| Formula | Symmetry | Method | Unit cell volume [Å³] | Number of atoms in the cell |
|---|---|---|---|---|
| Pb4La4Ti7O24 | P-43m | r2SCANh | 485.2 | 39 |